| compound | symmetry | theory | mean atoms-in-molecules (AIM) charge on Rb [e] | mean atoms-in-molecules (AIM) charge on K [e] | mean atoms-in-molecules (AIM) charge on Zn [e] | mean atoms-in-molecules (AIM) charge on Sb [e] |
|---|---|---|---|---|---|---|
| ZnK3RbSb2 | #194 | r2SCAN+rVV10 | 0.74 | 0.75 | -0.11 | -1.43 |